Calculated properties

formula	symmetry	functional	Fermi-level DOS projected onto Ba 5d orbitals (per eV per Ba atom)	Fermi-level DOS projected onto Pd 4d orbitals (per eV per Pd atom)	Fermi-level DOS projected onto Pt 5d orbitals (per eV per Pt atom)	Fermi-level DOS projected onto In 5s orbitals (per eV per In atom)	Fermi-level DOS projected onto In 5p orbitals (per eV per In atom)
InPtPdBa6	P312	r2SCAN meta-GGA	0.60	0.034	0.037	0.043	0.72